DFT results

Formula  Symmetry  System  Theory  Remark  Result
ScRh3Al2  P4/mmm, no. 123  -  r2SCAN  -  Im ε_inter at ħω = 0.5 eV 51; Im ε_inter at ħω = 0.75 eV 39; Im ε_inter at ħω = 1 eV 32; Im ε_inter at ħω = 1.25 eV 28; Im ε_inter at ħω = 1.5 eV 21; Im ε_inter at ħω = 2 eV 14
Na(111)/ZrSe2(0001) Schottky contact  -  -  r2SCAN+rVV10 with HSE06 band edges  this method failed a lab check: a barrier's change between two metals on one substrate  E_c − E_F at the interface 0.129 eV; E_F − E_v at the interface 0.717 eV
BaTa2O6  Pmma  -  r2SCAN  has imaginary modes; without LO-TO splitting  highest phonon wavenumber at q = 0 (without LO–TO splitting) 879 1/cm
LaCu3Cr4O12  Im-3, no. 204  -  r2SCAN  -  magnetization M 0.00 μ_B/atom
Heusler Co2NbSn(1 1 1) slab  -  top layer Nb, then Co  r2SCAN  -  WF 3.63 eV
Ca2NiSi  Amm2  -  r2SCAN  -  Bader volume averaged over Ca sites 16.0 Å3; Bader volume averaged over Ni sites 29.0 Å3; Bader volume averaged over Si sites 32.9 Å3
monoclinic ZrO2  P21/c, no. 14  H interstitial neighboring a Sc-for-Zr substitution (H_i–Sc_Zr)  HSE06  the host may rearrange around Sc_Zr(+1)  E_bind (Fermi level at the host's own trapped hole's level, energy released on pairing) 0.08 eV
BeSb2F12  P1, no. 1  -  r2SCAN+rVV10  -  V/N 12.5 Å3/atom